HSE06@PBE gives a Mo substitutional on W (site 2 of 4) in W4S5Se3 (P3m1) (1 of 12 replaced) a calculated widest gap near the Fermi level of 0.937 eV and a calculated gap between filled and empty levels of 0.937 eV.
r²SCAN gives Ba2Mg14Ru3 (R-3m) a largest atomic moment of 0.73 μB, a magnetisation of 0.10 T, a size of the spin polarisation at Fermi level of 22 % and a lead of parallel spins over the best other order of 70 meV per magnetic atom.